formula & symmetry & theory & result \\
\hline
cubic AuCuSi & F$\bar{4}$3m & DFT-r2SCAN & unit-cell volume 189.4 Å³; number of atoms in the cell 12 \\
tetragonal K$_{2}$GeClBr$_{5}$ & I4mm & DFT-r2SCAN & unit-cell volume 548.7 Å³; number of atoms in the cell 18 \\
triclinic Cs$_{2}$Rb$_{2}$K$_{4}$PdPt$_{3}$Te$_{8}$ & P1 & MACE-MPA-0 (machine-learned potential) & volume of the conventional unit cell 725.1 Å³; number of atoms in the cell 20 \\
tetragonal Li$_{4}$AgTiSi$_{2}$O$_{9}$ & P4mm & DFT-r2SCAN & unit cell volume (17 atoms) 185.6 Å³ \\